{"formula": "Ba2Cu2SeSF2", "sg": "P4mm", "xc": "r2SCAN", "convex hull distance ΔE_hull [meV atom⁻¹]": 3, "cohesive energy of the solid [eV atom⁻¹]": 4.65, "volumetric mass density [g/cc]": 5.80}
{"formula": "FrBa2Ni2F9", "sg": "R3m", "xc": "r2SCAN+U", "convex hull distance ΔE_hull [meV atom⁻¹]": 30, "volumetric mass density [g/cc]": 6.09, "formation energy with SOC [eV atom⁻¹]": -3.196}
{"formula": "Na3NdPm2S6", "sg": "C2/m", "xc": "r2SCAN", "remark": "4f levels left out", "convex hull distance ΔE_hull [meV atom⁻¹]": 0.0, "volumetric mass density [g/cc]": 3.98}
{"formula": "Sr2CeHfAs4", "sg": "P2/m", "xc": "r2SCAN+rVV10", "convex hull distance ΔE_hull [meV atom⁻¹]": 14, "cohesive energy of the solid [eV atom⁻¹]": 4.81, "volumetric mass density [g/cc]": 6.26, "formation energy with SOC [eV atom⁻¹]": -1.416}
{"formula": "Hg3HfSe2Cl6", "sg": "P21/c", "xc": "r2SCAN+rVV10", "convex hull distance ΔE_hull [meV atom⁻¹]": 0.0, "cohesive energy of the solid [eV atom⁻¹]": 3.13, "volumetric mass density [g/cc]": 5.94, "formation energy with SOC [eV atom⁻¹]": -1.281, "measured": "Hg3HfSe2Cl6 (monoclinic): density = 5.88 g/cm³ (calculated from X-ray cell)"}
{"formula": "K3Sm2TbTe6", "sg": "C2/m", "xc": "r2SCAN+rVV10", "remark": "4f levels left out", "convex hull distance ΔE_hull [meV atom⁻¹]": 0.0, "volumetric mass density [g/cc]": 5.21, "formation energy with SOC [eV atom⁻¹]": -1.655}
{"formula": "C16H17IN2O3", "sg": "P-1", "xc": "r2SCAN+rVV10", "convex hull distance ΔE_hull [meV atom⁻¹]": 180, "cohesive energy of the solid [eV atom⁻¹]": 4.90, "volumetric mass density [g/cc]": 1.77, "formation energy with SOC [eV atom⁻¹]": -0.215}
{"formula": "K2NpCl6", "sg": "C2/m", "xc": "r2SCAN+rVV10", "convex hull distance ΔE_hull [meV atom⁻¹]": 12, "cohesive energy of the solid [eV atom⁻¹]": 3.92, "volumetric mass density [g/cc]": 3.31, "formation energy with SOC [eV atom⁻¹]": -2.292}